[r²SCAN] CuFeHf₂ in No. 123: unit-cell volume = 65.27 Å³, number of formula units Z = 1